Calculated properties

r2SCAN predicts that BaF₄Pb in I4₁/amd, no. 141 has a formation energy of -3.37 eV per atom.

r2SCAN predicts that Ag2VO4 in Cmcm has a formation energy of -1.34 eV per atom.

r2SCAN+rVV10 predicts that Sr3Sb2Te2S4 in R-3m has a formation energy of -1.42 eV per atom.

vdW-DF gives Co₄ScSi₄Zr in Cmmm, no. 65 a formation energy of -0.67 eV per atom.

r2SCAN gives In₉Zn in C2/m, no. 12 (spin polarization neglected) a formation energy of 0.04 eV per atom.

r2SCAN predicts that B₂BeIrPt in P4/nmm, no. 129 has a formation energy of -0.30 eV per atom.

Measurements on Al2O3 (Pna21) find a formation enthalpy of -397 kcal/mol (κ, 298 K). PBEsol predicts that Al2O3 in Pna21 has a formation energy of -3.06 eV per atom.

PBEsol gives NiCu2Ag in P4/mmm a formation energy of 0.13 eV per atom.

HSE06 predicts that CsLuMo₂O₈ in P3̄m1, no. 164 has a formation energy of -2.47 eV per atom.

r2SCAN+rVV10 predicts that Cs₂O₄W in Pnma, no. 62 has a formation energy of -2.40 eV per atom.

HSE06+D3 predicts that F₃H₆InN₂ in C2/m, no. 12 has a formation energy of -1.23 eV per atom.

r2SCAN predicts that Gd₃Pt₂SbY₂ in I4̄2m, no. 121 has a formation energy of -1.06 eV per atom.

r2SCAN+rVV10 gives Cs₂I₇Na in I4/mmm, no. 139 a formation energy of -0.88 eV per atom.

r2SCAN+rVV10 gives CLa₂O₅ in Cm, no. 8 a formation energy of -3.04 eV per atom.

As measured, HgI2 (β (yellow, monoclinic)) has a formation enthalpy of -102.9 kJ/mol (298.15 K). r2SCAN+D4 gives HgI₂ in Pna2₁, no. 33 a formation energy of -0.34 eV per atom.

SevenNet-0 (machine-learned potential) gives t-Bi₂Pt a formation energy of -0.24 eV per atom.

vdW-DF3-opt2 gives CdF₃K in R3̄c, no. 167 a formation energy of -2.56 eV per atom.

r2SCAN predicts that CaLu₄N₄O in I4/mmm, no. 139 has a formation energy of -2.27 eV per atom.

r2SCAN+rVV10 predicts that yellow-phase CsI₃Sn has a formation energy of -1.07 eV per atom.

r2SCAN+rVV10 predicts that BaSbO2(OH)3 in P-1 has a formation energy of -1.79 eV per atom.

r2SCAN+rVV10 gives Sr3CaAg2O6 in Cm a formation energy of -2.17 eV per atom.

r2SCAN+rVV10 predicts that AsBe₂Sc₃Si₂ in P6̄m2, no. 187 has a formation energy of -0.80 eV per atom.

PBEsol predicts that CdMg₂Te₄Zn in Pm, no. 6 has a formation energy of -0.59 eV per atom.

r2SCAN predicts that CrF₃Mg in Pm3̄m, no. 221 has a formation energy of -2.67 eV per atom.